Computed values

Compound & Space group & Case & Functional & Remark & Result \\
\hline
Pd4Au3In2 & C2/m & - & DFT (PBEsol) & - & energy of formation -0.4 eV per atom \\
Na2Cu2(P2O7)F2 & C2/c & - & r2SCAN+U & - & mean Bader charge (Na) 0.91 e; mean Bader charge (Cu) 1.34 e; mean Bader charge (P) 3.87 e; mean Bader charge (O) -1.52 e; mean Bader charge (F) -0.79 e \\
N3Sc2Zr2 & C2/m & - & DFT (r2SCAN) & - & highest phonon energy 69 meV \\
MAX-phase InNZr2 & - & dilute Al solute & DFT (r2SCAN) & it replaces In & heat of solution at saturation 0.31 eV; change of volume -3.7 Å³ per solute atom \\
AgSc3 & Immm & - & DFT (r2SCAN) & - & shear modulus 37.8 GPa; Young's modulus 95.1 GPa; Poisson ratio 0.26; density 4.53 g/cm³; hydrostatic bulk modulus 65.4 GPa; universal anisotropy index 0.54 \\
Gd3Al5O12 (GAG) & Ia-3d & - & DFT (r2SCAN) & - & vibrational free energy (50 K) 78 meV/atom; vibrational free energy (100 K) 77 meV/atom; vibrational free energy (200 K) 71 meV/atom; vibrational free energy (298 K) 58 meV/atom; vibrational free energy (600 K) -14 meV/atom; vibrational free energy (1000 K) -164 meV/atom \\
LiYCdBr6 & P-31c & - & r2SCAN+rVV10 & - & energy of formation -1.7 eV per atom \\
Cr3C2 (trichromium dicarbide) & Cmcm & - & DFT (r2SCAN) & - & nearest neighbours (Cr–C) 1.94 Å \\
Ca3ZrNb2N6 & C2/m & - & DFT (r2SCAN) & - & elastic constant (C46) 13.5 GPa \\
Fe3Si2Ti & P-3m1 & - & DFT (r2SCAN) & - & energy above hull 7 meV/atom; cohesive energy 5.11 eV/atom; density 6.91 g/cm³ \\
AsCu3S3Se & Cm & - & DFT (LDA) & doubtful: it includes the strain energy of another functional's geometry & energy of formation -0.3 eV per atom \\
CNSnZr3 & P-3m1 & - & DFT (r2SCAN) & - & width of hyperbolic range 0.00 eV; mean interband ε2 from 800 to 2500 nm 39 \\
CaGa2Se4 (calcium selenogallate) & I422 & fluorine on the selenium site, in the growth that favours it most & r2SCAN+rVV10 with HSE06 band edges & further charges may be stable & formation energy with Fermi level at valence band top (charge +1) 0.54 eV; formation energy with Fermi level at valence band top (charge 0) 2.16 eV; formation energy with Fermi level at valence band top (charge -1) 3.73 eV \\
Hg2Mg2Te5Zn & R3m & - & DFT (r2SCAN) & - & mean electron mass 0.07 electron masses \\
Fr2Al2Sb3 & C2/m & - & r2SCAN+rVV10 & - & energy of formation -0.4 eV per atom \\
sulvanite Cu3S4V & P-43m & - & r2SCANh & - & highest phonon at Γ with LO-TO splitting 471 cm⁻¹ \\